Computed values

Task: estimate the r2SCAN result for orthorhombic GaO (gallium oxide) (space group Imm2).
Answer: unit cell volume (Z = 4) 122.3 Å³

Task: estimate the HISS+SOC result for orthorhombic Rb₂Cu₂HfS₄ (rubidium copper hafnium sulfide) (space group C222).
Answer: conventional cell volume 444.5 Å³ and number of atoms in the cell 18

Task: estimate the SCAN result for cubic BaWO₃ (barium tungsten oxide) (space group Pm3̄m).
Answer: cell volume 65.84 Å³ and number of atoms in the cell 5

Q: What does GFN1-xTB (tight binding) give for cubic Pd₇Ge (palladium germanide) (space group Fm3̄m)?
A: The unit cell volume (Z = 4) is 491.0 Å³ and the volume per atom is 15.34 Å³.

Q: What does r2SCAN give for rock salt MgS (space group Fm3̄m)?
A: The unit-cell volume is 140.0 Å³ and the number of atoms in the cell is 8.

Task: estimate the PBEsol result for monoclinic Hf₅ZrC (hafnium zirconium carbide) (space group Cm).
Answer: cell volume 275.8 Å³, number of atoms in the cell 14 and volume per atom 19.70 Å³

Q: What does r2SCAN+D3(BJ) give for tetragonal Mg₂CdZnSe₄ (magnesium cadmium zinc selenide) (space group I4̄2m)?
A: The cell volume is 408.2 Å³ and the number of atoms in the cell is 16.

Q: What does MACE-MPA-0 (machine-learned potential) give for cubic NbRu₂Ge (niobium ruthenium germanide) (space group Fm3̄m)?
A: The unit cell volume is 235.5 Å³ and the number of atoms in the cell is 16.

Task: estimate the PBEsol result for rhombohedral Mg₂ScWO₆ (magnesium scandium tungsten oxide) (space group R3).
Answer: cell volume V (hexagonal axes) 325.6 Å³ and number of atoms in the cell 30

Task: estimate the PET-MAD-S 1.6 (machine-learned potential) result for HfNbN2 (space group P-6m2).
Answer: unit cell volume (4 atoms) 44.22 Å³

Q: What does r2SCAN+rVV10 give for trigonal Zr₄In₂C₃ (zirconium indium carbide) (space group P3̄m1)?
A: The volume of the conventional unit cell is 150.1 Å³ and the number of formula units Z is 1.

Task: estimate the MACE-MPA-0 (machine-learned potential) result for orthorhombic Cr-Co compound CrCo (space group Pmma).
Answer: cell volume V (4 atoms) 43.21 Å³

Task: estimate the r2SCAN result for orthorhombic BaTe₂O₇ (space group Imma).
Answer: unit cell volume (Z = 4) 621.2 Å³

Task: estimate the r2SCAN result for tetragonal Y-Ag-Cu compound YAgCu (space group I4mm).
Answer: cell volume V 116.3 Å³ and number of atoms in the cell 6

Task: estimate the MACE-MPA-0 (a learned potential that was trained on PBE), at its own relaxed structure and not DFT's result for cubic Fe-Mn-Ga compound Fe₂MnGa (space group Fm3̄m) (remark: in space group I4/mmm).
Answer: volume of the conventional unit cell 195.4 Å³ and number of atoms in the cell 16

Q: What does HSE06+D3 give for orthorhombic CrOF (space group Pmn2₁)?
A: The cell volume is 61.92 Å³ and the number of formula units Z is 2.

Task: estimate the PBEsol result for hexagonal ZrWN₂ (zirconium tungsten nitride) (space group P6̄m2).
Answer: volume of the conventional unit cell 43.90 Å³ and number of atoms in the cell 4

Task: estimate the r2SCAN+U result for rhombohedral HgNiF₆ (mercury nickel fluoride) (space group R3̄m).
Answer: cell volume (hexagonal axes) 277.0 Å³ and number of atoms in the cell 24

Task: estimate the r2SCAN result for monoclinic HfP₂O₇ (space group P2₁/c).
Answer: cell volume 591.2 Å³ and number of atoms in the cell 40

Task: estimate the r2SCAN result for BaZrWN4 (space group R-3).
Answer: conventional cell volume (hexagonal axes, Z = 6) 759.8 Å³

Task: estimate the r2SCANh result for Y7GaTa24N48 (space group Cm).
Answer: cell volume 1811 Å³ and number of formula units Z 2

Task: estimate the PBEsol result for In2AuGaP4 (space group Pmm2).
Answer: volume of the conventional unit cell (8 atoms) 182.2 Å³ and volume per atom 22.77 Å³

Task: estimate the PET-OMat-S (machine-learned potential) result for orthorhombic W₂CrO₉ (tungsten chromium oxide) (space group Cmmm).
Answer: unit cell volume 362.4 Å³, number of formula units Z 2 and volume per atom 15.10 Å³

Q: What does LDA+U give for chalcopyrite CuGaSe2 (space group I-42d)?
A: The unit-cell volume is 336.7 Å³, the number of formula units Z is 4 and the volume per atom is 21.04 Å³.

Task: estimate the r2SCAN result for SrTi2Nb2O6 (space group P4/mmm).
Answer: unit cell volume 134.3 Å³ and number of atoms in the cell 11

Task: estimate the r2SCAN result for tetragonal VMo₅Ge₂ (vanadium molybdenum germanide) (space group P4̄m2).
Answer: conventional cell volume (Z = 1) 117.8 Å³

Task: estimate the PBE result for BaSr2Ru3O9 (space group P4/mmm).
Answer: cell volume V (Z = 1) 190.8 Å³

Q: What does r2SCAN+rVV10 give for triclinic BaGa₂SiS₆ (space group P1)?
A: The cell volume is 226.9 Å³ and the number of atoms in the cell is 10.

Task: estimate the HSE06 result for PtPdNi2Si2 (space group P4mm).
Answer: cell volume V (6 atoms) 74.87 Å³

Task: estimate the PBE+U result for orthorhombic LiCoMnO₄ (lithium cobalt manganese oxide) (space group Imma).
Answer: conventional cell volume 269.4 Å³ and number of formula units Z 4

Task: estimate the PBE+D3 result for Heusler Ni₂ZrAl.
Answer: cell volume V (16 atoms) 222.4 Å³

Task: estimate the PET-OMat-S (machine-learned potential) result for KRhSe2 (space group P-3m1).
Answer: cell volume 94.80 Å³, number of atoms in the cell 4 and volume per atom 23.70 Å³